Simulation summary

When Ca3AsCl3 (Pm-3m) is calculated with r2SCAN, the formation energy is -2.32 eV/atom.
When AgBiP2Se6 (R-3) is calculated with r2SCAN+rVV10, the formation energy is -0.24 eV/atom.
We ran r2SCAN on MoBe22 (Fd-3m) and found that its formation energy is -0.05 eV/atom.
When V3Rh3Pt2 (Pmmm) is calculated with r2SCAN, the formation energy is -0.51 eV/atom.